When Ca2RuZn2 (Immm) is calculated with r²SCAN, the energy above hull is 69 meV/atom, the cohesive energy is 2.83 eV/atom, the states at Fermi level is 0.55 per eV per atom, the unenhanced Sommerfeld coefficient is 6.45 mJ/(mol K²) and the density is 4.81 g/cm³.

We ran r²SCAN on MnNiAs (Pnma) and found that its energy above hull is 17 meV/atom, its cohesive energy is 3.98 eV/atom, its states at Fermi level is 0.24 per eV per atom, its unenhanced Sommerfeld coefficient is 1.71 mJ/(mol K²) and its density is 7.53 g/cm³.

We ran r²SCAN on Ga3 Hf2 N3 V4 (C2/c, No. 15) and found that its energy above hull is 0.0 meV/atom, its cohesive energy is 5.57 eV/atom, its states at Fermi level is 0.41 per eV per atom, its unenhanced Sommerfeld coefficient is 11.6 mJ/(mol K²), its density is 8.81 g/cm³ and its formation energy with spin-orbit coupling is -1.041 eV/atom.

We ran r²SCAN on Au1 C2 Co1 V4 (P6̄m2, No. 187) and found that its energy above hull is 90 meV/atom, its cohesive energy is 5.61 eV/atom, its states at Fermi level is 0.70 per eV per atom, its unenhanced Sommerfeld coefficient is 13.28 mJ/(mol K²), its density is 8.61 g/cm³ and its formation energy with spin-orbit coupling is -0.358 eV/atom.

When Cu6 Hf1 Sc1 (Pmm2, No. 25) is calculated with r²SCAN, the energy above hull is 33 meV/atom, the cohesive energy is 4.39 eV/atom, the states at Fermi level is 0.43 per eV per atom, the unenhanced Sommerfeld coefficient is 8.16 mJ/(mol K²), the density is 9.05 g/cm³ and the formation energy with spin-orbit coupling is -0.168 eV/atom.

We ran r²SCAN on Al1 La2 Pt9 (Cmmm, No. 65) and found that its energy above hull is 0.0 meV/atom, its cohesive energy is 6.18 eV/atom, its states at Fermi level is 0.48 per eV per atom, its unenhanced Sommerfeld coefficient is 13.4 mJ/(mol K²), its density is 15.38 g/cm³ and its formation energy with spin-orbit coupling is -0.935 eV/atom.

When Co2 Fe1 Ga3 (P4/mmm, No. 123) is calculated with r²SCAN, the energy above hull is 86 meV/atom, the cohesive energy is 3.90 eV/atom, the states at Fermi level is 0.26 per eV per atom, the unenhanced Sommerfeld coefficient is 3.72 mJ/(mol K²) and the density is 8.80 g/cm³.

We ran r²SCAN on La3Zn4Al4 (Immm) and found that its energy above hull is 35 meV/atom, its cohesive energy is 3.37 eV/atom, its states at Fermi level is 0.58 per eV per atom, its unenhanced Sommerfeld coefficient is 15.1 mJ/(mol K²) and its density is 5.32 g/cm³.

When As1 Ca2 Pt2 (Immm, No. 71) is calculated with r²SCAN, the energy above hull is 79 meV/atom, the cohesive energy is 4.75 eV/atom, the states at Fermi level is 0.16 per eV per atom, the unenhanced Sommerfeld coefficient is 1.85 mJ/(mol K²), the density is 8.69 g/cm³ and the formation energy with spin-orbit coupling is -1.039 eV/atom.

When B1 Ca1 Ni1 Rh2 (P4/mmm, No. 123) is calculated with r²SCAN, the energy above hull is 89 meV/atom, the cohesive energy is 5.19 eV/atom, the states at Fermi level is 0.52 per eV per atom, the unenhanced Sommerfeld coefficient is 6.10 mJ/(mol K²) and the density is 7.57 g/cm³.

When Co5CuAl6 (Cmmm) is calculated with r²SCAN, the energy above hull is 17 meV/atom, the cohesive energy is 4.57 eV/atom, the states at Fermi level is 0.30 per eV per atom, the unenhanced Sommerfeld coefficient is 8.4 mJ/(mol K²) and the density is 6.14 g/cm³.

We ran r²SCAN on Ir2 Mg2 Si1 (P4/mbm, No. 127) and found that its energy above hull is 39 meV/atom, its cohesive energy is 5.07 eV/atom, its states at Fermi level is 0.44 per eV per atom, its unenhanced Sommerfeld coefficient is 5.15 mJ/(mol K²), its density is 9.44 g/cm³ and its formation energy with spin-orbit coupling is -0.573 eV/atom.